Computed values

At the PET-OMat-S+D3(BJ) (machine-learned potential) level, MgAl2Se3S (Cm) shows a transverse acoustic velocity v_T in polycrystalline form of 2.437 km/s and a θ_D^el of 282.1 K.

According to r2SCAN, CoNi5 (P-62m) has a transverse acoustic velocity v_T in polycrystalline form of 3.079 km/s and a θ_D^el of 468.6 K.

According to PBEsol, ordered CaZn0.25Hg0.75As (P1) has a transverse acoustic velocity v_T in polycrystalline form of 1.894 km/s and a θ_D^el of 218.0 K.

According to PBEsol, CdSiPAs (Cc) has a transverse acoustic velocity v_T in polycrystalline form of 2.803 km/s and a θ_D^el of 331.2 K.